Q: What does DFT-r2SCAN give for CaY3Mg2 (P4/mmm)?
A: The density of states at the Fermi energy is 1.08 per eV per atom.

Q: What does DFT-r2SCAN give for LaRhPF (P4/nmm)?
A: The density of states at the Fermi energy is 0.24 per eV per atom.

Task: estimate the DFT-r2SCAN result for SrRh6P4 (P-6m2).
Answer: density of states at the Fermi energy 0.49 per eV per atom

Q: What does DFT-r2SCAN give for LiB15 (Imma)?
A: The density of states at the Fermi energy is 0.021 per eV per atom.

Task: estimate the DFT-r2SCAN result for Sc$_{6}$C$_{2}$O (No. 58).
Answer: density of states at the Fermi energy 0.53 per eV per atom

Task: estimate the DFT-r2SCAN result for Ti$_{6}$Ni$_{5}$Ir (No. 12).
Answer: density of states at the Fermi energy 0.67 per eV per atom

Task: estimate the r2SCAN+U result for Sr$_{2}$FeZrO$_{6}$ (No. 123).
Answer: density of states at the Fermi energy 0.062 per eV per atom

Task: estimate the r2SCAN+rVV10 result for Na$_{2}$Ni$_{2}$NpTe$_{4}$ (No. 12).
Answer: density of states at the Fermi energy 0.45 per eV per atom

Q: What does DFT-r2SCAN give for Ba6Pt2Zn (P-31m)?
A: The density of states at the Fermi energy is 0.46 per eV per atom.

Q: What does r2SCAN+rVV10 give for Ag$_{2}$TaSe$_{4}$ (No. 111)?
A: The density of states at the Fermi energy is 0.79 per eV per atom.

Q: What does DFT-r2SCAN give for Ba$_{5}$Mg$_{4}$Ag (No. 123)?
A: The density of states at the Fermi energy is 0.90 per eV per atom.

Task: estimate the DFT-r2SCAN result for Sr$_{2}$Ga$_{3}$Al$_{5}$ (No. 115).
Answer: density of states at the Fermi energy 0.24 per eV per atom

Q: What does DFT-r2SCAN give for ScNiRu$_{2}$Ga$_{4}$ (No. 166)?
A: The density of states at the Fermi energy is 0.31 per eV per atom.

Task: estimate the r2SCAN+rVV10 result for InSe (No. 59).
Answer: density of states at the Fermi energy 0.14 per eV per atom

Task: estimate the DFT-r2SCAN result for Ca2Mg3Ga (R-3m).
Answer: density of states at the Fermi energy 0.61 per eV per atom

Task: estimate the DFT-r2SCAN result for Ti5RhIr4 (P4/mmm).
Answer: density of states at the Fermi energy 0.94 per eV per atom